Computed values

* Ac4Rh3 (C2/m): r²SCAN energy above hull 7 meV/atom, cohesive energy 5.02 eV/atom, states at Fermi level 0.59 per eV per atom, unenhanced Sommerfeld coefficient 9.80 mJ/(mol K²), density 9.17 g/cm³, formation energy with spin-orbit coupling -0.679 eV/atom
* SrCu2In5 (Immm): r²SCAN energy above hull 22 meV/atom, cohesive energy 2.96 eV/atom, states at Fermi level 0.28 per eV per atom, unenhanced Sommerfeld coefficient 5.28 mJ/(mol K²), density 7.14 g/cm³
* SrCa2N (R-3m): r2SCAN+rVV10 energy above hull 111 meV/atom, cohesive energy 3.38 eV/atom, states at Fermi level 0.55 per eV per atom, unenhanced Sommerfeld coefficient 5.20 mJ/(mol K²), density 2.54 g/cm³
* HfGa12 (Im-3): r²SCAN energy above hull 101 meV/atom, cohesive energy 3.14 eV/atom, states at Fermi level 0.50 per eV per atom, unenhanced Sommerfeld coefficient 15.3 mJ/(mol K²), density 7.31 g/cm³, formation energy with spin-orbit coupling -0.026 eV/atom
* U2Ir2Sn (P4/mbm): r²SCAN energy above hull 21 meV/atom, cohesive energy 6.34 eV/atom, states at Fermi level 1.35 per eV per atom, unenhanced Sommerfeld coefficient 15.85 mJ/(mol K²), density 15.36 g/cm³, formation energy with spin-orbit coupling -0.681 eV/atom
* NiRh2Al4 (R-3m): r²SCAN energy above hull 50 meV/atom, cohesive energy 5.14 eV/atom, states at Fermi level 0.26 per eV per atom, unenhanced Sommerfeld coefficient 4.34 mJ/(mol K²), density 6.25 g/cm³
* TiCuGeSi (P4/nmm): r²SCAN energy above hull 41 meV/atom, cohesive energy 4.67 eV/atom, states at Fermi level 0.48 per eV per atom, unenhanced Sommerfeld coefficient 4.52 mJ/(mol K²), density 6.21 g/cm³
* Zr3Zn3Ga (Imm2): r²SCAN energy above hull 73 meV/atom, cohesive energy 3.86 eV/atom, states at Fermi level 0.66 per eV per atom, unenhanced Sommerfeld coefficient 10.92 mJ/(mol K²), density 7.05 g/cm³
* Cu18Ga (R-3): r²SCAN energy above hull 2 meV/atom, cohesive energy 3.86 eV/atom, states at Fermi level 0.29 per eV per atom, unenhanced Sommerfeld coefficient 13.1 mJ/(mol K²), density 9.15 g/cm³
* Ni3Zn2Al (P-3m1): r²SCAN energy above hull 11 meV/atom, cohesive energy 3.80 eV/atom, states at Fermi level 0.54 per eV per atom, unenhanced Sommerfeld coefficient 7.68 mJ/(mol K²), density 7.95 g/cm³
* Y8Ge5Bi (I-4): r²SCAN energy above hull 26 meV/atom, cohesive energy 4.89 eV/atom, states at Fermi level 0.50 per eV per atom, unenhanced Sommerfeld coefficient 16.7 mJ/(mol K²), density 5.96 g/cm³, formation energy with spin-orbit coupling -0.983 eV/atom
* YPt2O6 (P-31m): r²SCAN energy above hull 97 meV/atom, cohesive energy 5.10 eV/atom, states at Fermi level 0.57 per eV per atom, unenhanced Sommerfeld coefficient 12.15 mJ/(mol K²), density 8.47 g/cm³, formation energy with spin-orbit coupling -1.518 eV/atom
* Hf2Zr2Ti3 (C2/m): r²SCAN energy above hull 112 meV/atom, cohesive energy 5.36 eV/atom, states at Fermi level 1.10 per eV per atom, unenhanced Sommerfeld coefficient 18.13 mJ/(mol K²), density 7.95 g/cm³, formation energy with spin-orbit coupling 0.088 eV/atom
* NbRuGe (P-62m): r²SCAN energy above hull 24 meV/atom, cohesive energy 5.98 eV/atom, states at Fermi level 0.75 per eV per atom, unenhanced Sommerfeld coefficient 5.31 mJ/(mol K²), density 9.58 g/cm³
* FeCu4Zn5 (P4/mmm): r²SCAN energy above hull 27 meV/atom, cohesive energy 2.84 eV/atom, states at Fermi level 0.30 per eV per atom, unenhanced Sommerfeld coefficient 7.0 mJ/(mol K²), density 8.48 g/cm³
* BaMg2Zn2Ge2 (R-3m): r²SCAN energy above hull 102 meV/atom, cohesive energy 2.64 eV/atom, states at Fermi level 0.23 per eV per atom, unenhanced Sommerfeld coefficient 3.85 mJ/(mol K²), density 5.03 g/cm³